With r²SCAN+rVV10, we obtain for Y3GaTe6 (Fdd2) a unit cell volume (80 atoms) of 2699 Å³.
Calculations on WNi6Cu5 (Cmmm, #65) with r²SCAN yield a volume of the unit cell of 270.6 Å³ and a number of formula units Z of 2.
With WC, we obtain for BaCu2O2 (I4_1/amd, #141) a volume of the conventional unit cell of 319.3 Å³ and a number of formula units Z of 4.
With r²SCAN, we obtain for Sc3Zr (Pmmn, #59) a cell volume (8 atoms) of 194.2 Å³ and a volume per atom of 24.27 Å³.
Calculations on HfZr3Pd2 (P4mm) with r²SCAN yield a volume of the conventional unit cell (6 atoms) of 119.1 Å³.
With r²SCAN, we obtain for LaAu2Sn2 (P2_1/m, #11) a volume of the unit cell of 245.1 Å³ and a number of atoms in the cell of 10.
With r²SCAN, we obtain for MgMn8Si10O30 (P1, #1) a volume of the conventional unit cell (49 atoms) of 562.5 Å³ and a volume per atom of 11.48 Å³.
Calculations on ZnMnF4 (P2_1/c, #14) with r²SCAN+U yield a conventional cell volume of 148.0 Å³, a number of formula units Z of 2 and a volume per atom of 12.33 Å³.
Calculations on ordered Ga0.5Al0.5N (R3m, #160) with GGA-PBE yield a conventional cell volume (hexagonal axes) of 137.3 Å³ and a number of atoms in the cell of 12.
With MACE-MPA-0 (machine-learned potential), we obtain for HfGaAl (P4/nmm, #129) a unit-cell volume (6 atoms) of 104.6 Å³ and a volume per atom of 17.44 Å³.
Calculations on RbLiCdTe2 (I-4m2, #119) with PET-OMAD-S (machine-learned potential) yield a cell volume of 311.2 Å³ and a number of atoms in the cell of 10.
With SevenNet-0 (machine-learned potential), we obtain for RuIrO4 (Cmmm, #65) a cell volume of 130.8 Å³ and a number of atoms in the cell of 12.